According to r²SCAN, K2Cu(CO3)2 (Fdd2) has a ∂E_g/∂p of 38.4 meV/GPa, a calculated volumetric deformation potential of the energy gap of -1.13 eV, a calculated dE_g^dir/d ln V of -1.61 eV, a logarithmic volume derivative of the magnetic moment of 0.00 and a bulk modulus (K) of 29.4 GPa.

At the r²SCAN+rVV10 level, C₁₂H₁₁NO₃ (P1̄, No. 2) shows a ∂E_g/∂p of -146 meV/GPa, a calculated volumetric deformation potential of the energy gap of 1.68 eV, a calculated dE_g^dir/d ln V of 2.58 eV and a bulk modulus (K) of 11.5 GPa.

According to r²SCAN+U, Mn₃W(PO₄)₆ (R3, No. 146) has a ∂E_g/∂p of 87.3 meV/GPa, a calculated volumetric deformation potential of the energy gap of -6.36 eV, a calculated dE_g^dir/d ln V of -6.45 eV, a logarithmic volume derivative of the magnetic moment of 0.19 and a bulk modulus (K) of 72.8 GPa.

At the r²SCAN level, CaB₉N (R3̄m, No. 166) shows a ∂E_g/∂p of -7.4 meV/GPa, a calculated volumetric deformation potential of the energy gap of 1.56 eV, a calculated dE_g^dir/d ln V of 1.56 eV and a bulk modulus (K) of 212 GPa.

According to r²SCAN, NaLi₃BaB₆O₁₂ (R3̄, No. 148) has a ∂E_g/∂p of 99.6 meV/GPa, a calculated volumetric deformation potential of the energy gap of -6.63 eV, a calculated dE_g^dir/d ln V of -6.63 eV and a bulk modulus (K) of 66.6 GPa.

At the r²SCAN level, alpha-diboron trioxide shows a ∂E_g/∂p of 48.0 meV/GPa, a calculated volumetric deformation potential of the energy gap of -2.08 eV, a calculated dE_g^dir/d ln V of -2.61 eV and a bulk modulus (K) of 43.2 GPa. Measurements on B2O3 (amorphous) find a bulk modulus of 12.1 GPa (293 K).

According to r²SCAN, weberite-type Nd₃NbO₇ (Pnma, No. 62) (remark: 4f levels left out) has a ∂E_g/∂p of -4.9 meV/GPa, a calculated volumetric deformation potential of the energy gap of 0.58 eV, a calculated dE_g^dir/d ln V of 0.53 eV and a bulk modulus (K) of 120 GPa.

According to r²SCAN+rVV10, C20H32Ag2N6O6P2 (P-1) has a ∂E_g/∂p of -140 meV/GPa, a calculated volumetric deformation potential of the energy gap of 2.61 eV, a calculated dE_g^dir/d ln V of 2.57 eV and a bulk modulus (K) of 18.6 GPa.

At the r²SCAN level, Ba2Cu2CoO2S2 (I4/mmm) shows a ∂E_g/∂p of 43.9 meV/GPa, a calculated volumetric deformation potential of the energy gap of -3.65 eV, a calculated dE_g^dir/d ln V of -3.65 eV, a logarithmic volume derivative of the magnetic moment of 0.11 and a bulk modulus (K) of 83.3 GPa.

At the r²SCAN level, Sr₂SiO₄ (distrontium silicate) (P2₁/m, No. 11) shows a ∂E_g/∂p of 107 meV/GPa, a calculated volumetric deformation potential of the energy gap of -6.80 eV, a calculated dE_g^dir/d ln V of -7.16 eV and a bulk modulus (K) of 63.8 GPa.

According to r²SCAN, NaErSe2 (R-3m) (remark: 4f levels left out) has a ∂E_g/∂p of -54.2 meV/GPa, a calculated volumetric deformation potential of the energy gap of 2.31 eV, a calculated dE_g^dir/d ln V of 1.36 eV and a bulk modulus (K) of 42.7 GPa.

According to r²SCAN, Y₂(SeO₃)₃ (yttrium(III) selenite) (P6₃/m, No. 176) has a ∂E_g/∂p of 9.2 meV/GPa, a calculated volumetric deformation potential of the energy gap of -0.10 eV, a calculated dE_g^dir/d ln V of -1.26 eV and a bulk modulus (K) of 10.6 GPa.

At the r²SCAN+rVV10 level, TlNb2PS10 (Pc) shows a ∂E_g/∂p of -61.9 meV/GPa, a calculated volumetric deformation potential of the energy gap of 1.42 eV, a calculated dE_g^dir/d ln V of 1.49 eV and a bulk modulus (K) of 22.9 GPa.

According to r²SCAN, Sr3HfTi2O9 (P-3m1) has a ∂E_g/∂p of 14.7 meV/GPa, a calculated volumetric deformation potential of the energy gap of -2.68 eV, a calculated dE_g^dir/d ln V of -3.03 eV and a bulk modulus (K) of 182 GPa.

According to r²SCAN+U, CrV₃O₈ (Cm, No. 8) has a ∂E_g/∂p of -3.7 meV/GPa, a calculated volumetric deformation potential of the energy gap of 0.63 eV, a calculated dE_g^dir/d ln V of 0.22 eV, a logarithmic volume derivative of the magnetic moment of 0.31 and a bulk modulus (K) of 172 GPa.

At the r²SCAN+rVV10 level, ordered CdSe₀.₅S₀.₅ (P4̄m2, No. 115) shows a ∂E_g/∂p of 37.1 meV/GPa, a calculated volumetric deformation potential of the energy gap of -2.17 eV, a calculated dE_g^dir/d ln V of -2.17 eV and a bulk modulus (K) of 58.4 GPa.

According to r²SCAN, double perovskite Sr₂InTaO₆ has a ∂E_g/∂p of 44.1 meV/GPa, a calculated volumetric deformation potential of the energy gap of -7.12 eV and a bulk modulus (K) of 162 GPa.

According to r²SCAN+rVV10, C18H17NO (P-1) has a ∂E_g/∂p of -75.0 meV/GPa, a calculated volumetric deformation potential of the energy gap of 0.93 eV, a calculated dE_g^dir/d ln V of 0.75 eV and a bulk modulus (K) of 12.4 GPa.

At the r²SCAN+rVV10 level, C₁₂H₁₄Cl₂N₂OS (P1̄, No. 2) shows a ∂E_g/∂p of -33.2 meV/GPa, a calculated volumetric deformation potential of the energy gap of 0.36 eV, a calculated dE_g^dir/d ln V of 0.36 eV and a bulk modulus (K) of 10.7 GPa.

According to r²SCAN+rVV10, C₁₀H₁₅N₃O₈ (P1, No. 1) has a ∂E_g/∂p of -29.5 meV/GPa, a calculated volumetric deformation potential of the energy gap of 0.51 eV, a calculated dE_g^dir/d ln V of 0.51 eV and a bulk modulus (K) of 17.3 GPa.

At the r²SCAN level, CsSF5 (P21/m) shows a ∂E_g/∂p of -24.3 meV/GPa, a calculated volumetric deformation potential of the energy gap of 0.28 eV, a calculated dE_g^dir/d ln V of 0.43 eV and a bulk modulus (K) of 11.7 GPa.

At the r²SCAN+U level, Sr₃Ni₂O₆ (R3̄c, No. 167) shows a ∂E_g/∂p of 1.7 meV/GPa, a calculated volumetric deformation potential of the energy gap of -0.21 eV, a logarithmic volume derivative of the magnetic moment of 0.10 and a bulk modulus (K) of 128 GPa.

According to r²SCAN+rVV10, ZnInAlTeSe₃ (P1, No. 1) has a ∂E_g/∂p of 17.6 meV/GPa, a calculated volumetric deformation potential of the energy gap of -0.71 eV, a calculated dE_g^dir/d ln V of -0.71 eV and a bulk modulus (K) of 40.3 GPa.

According to r²SCAN, SrFeN3 (Cmcm) has a ∂E_g/∂p of -26.5 meV/GPa, a calculated volumetric deformation potential of the energy gap of 2.26 eV, a calculated dE_g^dir/d ln V of 0.71 eV, a logarithmic volume derivative of the magnetic moment of 1.20 and a bulk modulus (K) of 85.3 GPa.